1. MoAl2 (space group I41/amd): DFT (PBE) unit cell volume 365.5 Å³, number of formula units Z 8
2. InCrF$_5$ (space group P-1): r2SCAN+U+rVV10 cell volume V 100.4 Å³, number of atoms in the cell 7
3. Y$_2$Co$_2$IrB$_6$ (space group Cmmm): r2SCAN meta-GGA volume of the unit cell (22 atoms) 237.8 Å³
4. YF$_3$ (yttrium fluoride) (space group P-3m1): PET-OMat-S+D3(BJ) (machine-learned potential) unit cell volume 58.89 Å³, number of atoms in the cell 4
5. TbAgPd$_6$O$_8$ (space group Pm-3): r2SCAN meta-GGA volume of the conventional unit cell 193.1 Å³, number of formula units Z 1
6. AgSbF$_6$ (silver hexafluoroantimonate) (space group Fm-3m): DFT (PBEsol) cell volume V 631.8 Å³, number of atoms in the cell 32
7. V2CrC2 (space group Cmc21): DFT (PBEsol) conventional cell volume 186.1 Å³, number of formula units Z 4, volume per atom 9.307 Å³
8. ScBN$_2$ (space group P3m1): DFT (PBEsol) unit-cell volume 78.82 Å³, number of atoms in the cell 8, volume per atom 9.852 Å³
9. CuSbS (space group Pnma): r2SCAN+rVV10 unit cell volume 265.4 Å³, number of formula units Z 4
10. TmNi2B2C (space group I4/mmm): PET-OMat-S (machine-learned potential) conventional cell volume (12 atoms) 127.9 Å³, volume per atom 10.65 Å³
11. spinel zinc indate (space group Fd-3m): DFT (PBE) cell volume V (56 atoms) 739.6 Å³, volume per atom 13.21 Å³
12. Fr$_2$SnI$_4$ (space group I4/mmm): PET-MAD-S 1.6 (machine-learned potential) volume of the conventional unit cell (Z = 2) 743.3 Å³
13. NaLiHg2Cl6 (space group Pmc21): r2SCAN+rVV10 volume of the conventional unit cell 480.2 Å³, number of atoms in the cell 20
14. ordered SnSSe$_{0.5}$Te$_{0.5}$ (space group P3m1): HSE06+D3(BJ) unit cell volume (6 atoms) 145.8 Å³
15. ZnPt(CN)$_6$ (space group Fm-3m): r2SCAN meta-GGA unit-cell volume 1181 Å³, number of formula units Z 4
16. Cd$_3$Hg$_3$Se$_2$Te$_4$ (space group P3m1): Stillinger-Weber (force field) unit cell volume (Z = 1) 380.1 Å³
17. Ag2AuCl3 (space group P-3m1): DFT (PBEsol) conventional cell volume (Z = 1) 121.0 Å³, volume per atom 20.17 Å³
18. Ba$_5$Ge$_2$N$_6$ (space group C2/m): r2SCAN+rVV10 conventional cell volume (Z = 2) 527.5 Å³
19. Pt3Ni3Si2 (space group Pmmm): PET-OMat-S (machine-learned potential) volume of the unit cell (8 atoms) 103.2 Å³
20. orthorhombic lanthanum dititanate (space group Cmc2$_1$): DFT (PBE) unit cell volume 571.8 Å³, number of atoms in the cell 44
21. CaNi$_2$As$_2$ (space group I4/mmm): r2SCAN meta-GGA volume of the conventional unit cell 163.1 Å³, number of atoms in the cell 10, volume per atom 16.31 Å³
22. Zr$_3$Fe$_2$Cu (space group Cmmm): r2SCAN meta-GGA cell volume V 194.5 Å³, number of atoms in the cell 12, volume per atom 16.21 Å³
23. ZrNbN2 (space group Pmmn): SevenNet-0 (machine-learned potential) conventional cell volume 92.78 Å³, number of atoms in the cell 8, volume per atom 11.60 Å³
24. InSe (indium monoselenide) (space group Pnnm): r2SCAN+rVV10 volume of the conventional unit cell 210.4 Å³, number of atoms in the cell 8, volume per atom 26.30 Å³
25. η-Hf$_3$N$_2$: r2SCAN meta-GGA unit cell volume (hexagonal axes, Z = 3) 207.9 Å³, volume per atom 13.86 Å³
26. Li$_2$CdSiTe$_4$ (space group I-42m): DFT (PBEsol) unit-cell volume 473.9 Å³, number of atoms in the cell 16
27. CaLi4As2 (space group R-3m): HSE06 hybrid DFT unit cell volume (hexagonal axes) 374.4 Å³, number of formula units Z 3
28. CsYW$_2$O$_8$ (space group P-3m1): DFT (PBEsol) unit cell volume (12 atoms) 255.1 Å³
29. V4CdO10 (space group Amm2): r2SCAN meta-GGA cell volume V 441.4 Å³, number of formula units Z 2
30. Cs$_2$Se$_3$ (space group Cmc2$_1$): MACE-MPA-0 (machine-learned potential) (remark: doubtful: it relaxed to a cell whose proportions differ from the given one's by over 8%) volume of the unit cell (Z = 4) 830.7 Å³, volume per atom 41.53 Å³
31. Ni$_9$Al$_2$Ga (space group P4/mmm): DFT (PBEsol) unit cell volume 131.1 Å³, number of atoms in the cell 12
32. Lu7Pd6 (space group Pmm2): r2SCAN+rVV10 volume of the unit cell (Z = 3) 806.9 Å³